Calculated properties

| crystal | space group | method | result |
|---|---|---|---|
| Zn2TiON2 | P63mc | r2SCAN | unit cell volume (36 atoms) 428.0 Å³; volume per atom 11.89 Å³ |
| monoclinic copper iron fluoride (Cu2FeF6) | P2_1/c, No. 14 | r2SCAN+U | volume of the unit cell 208.8 Å³; number of formula units Z 2 |
| triclinic Hf4 O16 Sb1 Zr3 | P1, No. 1 | r2SCAN | unit cell volume (Z = 6) 1673 Å³ |
| RhRu6 | C2/m | HSE06 | conventional cell volume 186.1 Å³; number of formula units Z 2 |
| monoclinic Cd1 O10 P2 V2 | P2_1/c, No. 14 | r2SCAN+U | unit cell volume (60 atoms) 709.8 Å³ |
| rhombohedral C3 N1 V4 | R-3m, No. 166 | r2SCAN | volume of the conventional unit cell (hexagonal axes, 24 atoms) 211.4 Å³; volume per atom 8.810 Å³ |
| rhombohedral Li1 Na1 Nb1 O6 Ta1 | R3, No. 146 | PBEsol | cell volume V (hexagonal axes) 358.4 Å³; number of formula units Z 3 |
| hexagonal BaPt3Ni2 intermetallic | P6/mmm, No. 191 | HSE06 | volume of the unit cell (Z = 1) 104.1 Å³; volume per atom 17.35 Å³ |